Simulation summary

r2SCAN+rVV10 predicts that mercury(II) cyanamide (space group P2_1/c) has a cell volume V of 240.3 Å³, a number of atoms in the cell of 16 and a volume per atom of 15.02 Å³.
HSE03 predicts that Co2Gd2Si5Ge (space group Amm2) has a cell volume V (20 atoms) of 316.7 Å³ and a volume per atom of 15.84 Å³.
r²SCAN gives LaPd3Si (space group Imma) a cell volume V of 392.2 Å³ and a number of atoms in the cell of 20.
PBEsol gives CuKS (space group Cmcm) a cell volume V of 252.6 Å³ and a number of atoms in the cell of 12.
SCAN gives MnNb2O3 (space group P4/mmm) a cell volume V of 70.98 Å³, a number of atoms in the cell of 6 and a volume per atom of 11.83 Å³.
r2SCAN+U predicts that CrTeO3 (space group Pnma) has a cell volume V (Z = 4) of 263.4 Å³.
rVV10 gives Bi2SSeTe (space group P2_1/m) a cell volume V (10 atoms) of 314.9 Å³.
SevenNet-0 (machine-learned potential) predicts that GaAlAsSb (space group P3m1) has a cell volume V of 320.6 Å³, a number of atoms in the cell of 12 and a volume per atom of 26.72 Å³.